Simulation summary

With r2SCAN+U, we obtain for CaV4O8 [C2/m, no. 12] (remark: the magnetic order is undecided) a total magnetic moment per formula unit of 6.00 μB.

Calculations on CdZn4Te5 [P3m1, no. 156] with r²SCAN yield a total magnetic moment per formula unit of 0.00 μB.

Calculations on MoTeS4 [P2/m, no. 10] with r²SCAN (remark: another spin order may be lower) yield a total magnetic moment per formula unit of 2.00 μB.

With r2SCAN+U, we obtain for Ni2TiO4 (nickel orthotitanate) [Fd-3m, no. 227] a total magnetic moment per formula unit of 4.00 μB.

With r2SCAN+rVV10, we obtain for Ta3Ir3Bi2 [P4/nmm] a total magnetic moment per formula unit of 0.00 μB.

Calculations on FeIr4 [I4/m] with r2SCAN+rVV10 yield a total magnetic moment per formula unit of 0.00 μB.

With r²SCAN, we obtain for YAu2(SO4)4 [C2/m, no. 12] a total magnetic moment per formula unit of 1.00 μB.

With r²SCAN, we obtain for NiWO4 [Cmmm] a total magnetic moment per formula unit of 0.00 μB.

Calculations on melilite-type Ca2Ga2GeO7 with r²SCAN yield a total magnetic moment per formula unit of 0.00 μB.

Calculations on Cs2MgF4 [I4/mmm, no. 139] with r2SCAN+rVV10 yield a total magnetic moment per formula unit of 0.00 μB.

Calculations on NiVS2 [P2/c, no. 13] with r²SCAN yield a total magnetic moment per formula unit of 0.00 μB.

With PBEsol, we obtain for B2 HfCo [Pm-3m, no. 221] (remark: not the ground state) a total magnetic moment per formula unit of 0.4 μB.

With r²SCAN, we obtain for V2Mn3Ga [P-3m1, no. 164] a total magnetic moment per formula unit of 4.36 μB.

With r²SCAN, we obtain for Cs2AgMgF6 [P4/mmm, no. 123] a total magnetic moment per formula unit of 0.00 μB.

With SOGGA11, we obtain for C2CuN2Se2 [C2/m, no. 12] a total magnetic moment per formula unit of 0.00 μB.

With r²SCAN, we obtain for Mn3S4 [Cmmm, no. 65] a total magnetic moment per formula unit of 0.00 μB.

Calculations on Cs3Bi2Cl9 (cesium nonachlorodibismuthate) [P-3m1, no. 164] with r2SCAN+rVV10 yield a total magnetic moment per formula unit of 0.00 μB.

With PBE, we obtain for kesterite Cu2ZnSiTe4 a total magnetic moment per formula unit of 0.00 μB.

With N12, we obtain for MnFeGa [Pnma, no. 62] a total magnetic moment per formula unit of 4.85 μB.

Calculations on YScPd [P-62m, no. 189] with PBE yield a total magnetic moment per formula unit of 0.00 μB.

Calculations on KPaO3 [P4/mbm, no. 127] with r²SCAN yield a total magnetic moment per formula unit of 0.00 μB.

With vdW-DF-cx, we obtain for beta-pyrochlore CsOs2O6 a total magnetic moment per formula unit of 0.00 μB.

With r2SCAN+rVV10, we obtain for Cs3BiSe4 [P212121] a total magnetic moment per formula unit of 0.00 μB.

With r²SCAN, we obtain for BeInAlSiP4 [I-4, no. 82] a total magnetic moment per formula unit of 0.00 μB.